{"compound": "Th₂As₂Se", "space_group": "P3̄m1, #164", "method": "mBEEF", "remark": "doubtful", "orientationally averaged effective hole mass (harmonic average) [m_e]": 0.663}
{"compound": "Ca₂TiS₄", "space_group": "Pbam, #55", "system": "carriers: electrons", "method": "HSE06 with spin-orbit coupling where it matters, at 300 K", "HSE06 electron DOS mass [m_e]": 1.94}